PBEsol predicts that intermetallic Mn2Fe3Pd3Ni2 (P4mm) (remark: not the ground state) has an elastic constant C13 of 158.2 GPa, an elastic constant C33 of 251.5 GPa, an elastic constant C44 of 106.6 GPa, a largest spin moment on one atom of 3.699 μB, a Poisson's ratio (Hill average) of 0.315 and a longitudinal speed of sound in a polycrystal of 5.487 km/s.
PBEsol gives the europium magnesium copper phosphide Eu3Mg2Cu2P4 (P-3m1) an elastic constant C13 of 43.44 GPa, an elastic constant C33 of 103.1 GPa, an elastic constant C44 of 57.50 GPa, a largest spin moment on one atom of 6.771 μB, a Poisson's ratio (Hill average) of 0.216 and a longitudinal speed of sound in a polycrystal of 4.949 km/s.